DFT results

HSE06 run on Cd2GeP4 (101) [Pnma], top layer 2 Cd, then P, from the bulk band edges finished: surface ionization energy = 4.93 eV